At the DFT-HSE06 level, an iron atom occupying a gallium lattice site (FeGa) in GaN shows a (+1/0) CTL above the VBM of 0.05 eV, a (+1/0) CTL below the CBM of 3.15 eV, a (0/-1) CTL above the VBM of 2.72 eV and a (0/-1) CTL below the CBM of 0.47 eV. As measured, GaN (P63mc) has a defect level below the conduction band of 0.5 eV (for Fe, acceptor-like trap, approximate). As measured, GaN (wurtzite, P63mc) has a defect level below the conduction band of 0.7 eV (for Fe, deep acceptor). At the r2SCAN with HSE06 band edges level, interstitial H in Ba(BF4)2 (C2/m) shows a (+1/-1) CTL above the VBM of 6.20 eV and a (+1/-1) CTL below the CBM of 4.43 eV. According to DFT-HSE06, a native gallium interstitial (Ga_i) in GaSb has a (+1/0) CTL above the VBM of 0.87 eV and a (+1/0) CTL below the CBM of 0.00 eV. According to r2SCAN with HSE06 band edges, P vacancy in alpha-FeP4 (P21/c) (site 4e at 0.35 0.11 0.15) (remark: further charges may be stable) has a (+1/0) CTL above the VBM of 0.89 eV, a (+1/0) CTL below the CBM of 1.15 eV, a (0/-1) CTL above the VBM of 1.14 eV, a (0/-1) CTL below the CBM of 0.91 eV, a (-1/-2) CTL above the VBM of 1.69 eV and a (-1/-2) CTL below the CBM of 0.35 eV.